Simulation summary

Formula & Method & Weiss constant θ [K] \\
\hline
breathing pyrochlore LiInCr$_{4}$O$_{8}$ & r²SCAN+U & -90 \\